GaInN2 (P3m1) by PET-OMAD-S (machine-learned potential) → unit cell volume 53.74 Å³, number of formula units Z 1
calcium magnesium oxide (C2/c) by r2SCAN+U → volume of the unit cell (32 atoms) 372.8 Å³
C9Si (R3m) by GFN1-xTB (tight binding) → cell volume (hexagonal axes) 196.1 Å³, number of atoms in the cell 30
NiSi2Zr2 (Immm) by r2SCAN+rVV10 → conventional cell volume 158.4 Å³, number of atoms in the cell 10